Within r2SCAN, La4Rh7Bi6 (Im-3m) is found to have a states at the Fermi level of 0.61 per eV per atom.
Within optB88-vdW, Ga3AlN2SbP (Cm) is found to have a volume of 17.8 Å³ per atom.
ThRh2Si2 (I4/mmm) was studied in r2SCAN, where its elastic constant (C11) equals 275 GPa, its elastic constant (C12) equals 122 GPa, its elastic constant (C13) equals 132 GPa, its elastic constant (C33) equals 269 GPa, its elastic constant (C44) equals 113 GPa and its elastic constant (C66) equals 127 GPa.
Sc2Pd5Au (Pbam) was studied in r2SCAN, where its colour CIELAB (L*) equals 83, its colour CIELAB (a*) equals -2, its colour CIELAB (b*) equals -7 and its colour CIELAB (C*) equals 7.
Within r2SCAN+rVV10, an orthorhombic Ni2Si(001)/tetragonal K2HgO2(110) stack is found to have a shortest distance across of 1.60 Å and an interface dipole of 2.13 eV.
Within r2SCAN+rVV10, La2SeS2 (Immm) is found to have a nearest neighbours (La–S) of 2.86 Å and a nearest neighbours (La–Se) of 3.05 Å.
Sc2NbNi9(001) (P4/mmm) was studied in RPBE, where its adsorption energy of H by RPBE equals -0.817 eV, its adsorption energy of CO by RPBE equals -2.09 eV and its adsorption energy of H less that of CO by RPBE equals 1.27 eV.
Within r2SCAN, neutral Ca_i in BaCaGa (P4/nmm) (24-atom cell) is found to have a density of states within about 0.4 eV of the Fermi level of 0.993 states/eV per atom.
Sr2AlSbO6 (I4/m) was studied in vdW-DF-cx, where its volume equals 11.8 Å³ per atom.
Within r2SCAN, Ba2Y2CuPtO8 (Pnma) is found to have an energy above hull of 0.0 meV/atom, a cohesive energy of 5.74 eV/atom, a density of 7.19 g/cm³ and a formation energy with spin-orbit coupling of -2.562 eV/atom.
Rh2Ni2AsP (P4mm) was studied in PBEsol+DMFT, where its largest lasting moment of a d shell in the paramagnet equals 0.018 μB and its largest instantaneous moment of a d shell equals 1.193 μB.
Electrons in TiSn4O10 (P-1) was studied in r2SCAN+SOC, where its Seebeck coefficient at 300 K (doping 1e+18 per cm³) equals -591 μV/K, its Seebeck coefficient at 300 K (doping 1e+19 per cm³) equals -394 μV/K, its Seebeck coefficient at 300 K (doping 1e+20 per cm³) equals -205 μV/K and its Seebeck coefficient at 300 K (doping 1e+21 per cm³) equals -59 μV/K.
Within r2SCAN+rVV10, HfSnMgN (Cmcm) (on the lattice of HfSnZnN) is found to have a density of states within about 0.2 eV of the Fermi level of 0.297 states/eV per atom.
Within HSE06, NbW4CrN6 (P-6m2) (spins alternating (0001) planes) is found to have a volume of 10.2 Å³ per atom.
Within r2SCAN, Ti5Si4 (Pnma) is found to have a volume of 15.1 Å³ per atom.
The (001) surface of Sc4Pd3Zn (P4/mmm) (ending in Sc over Pd, Sc, Pd, Sc and Pd) was studied in r2SCAN, where its work function equals 3.69 eV.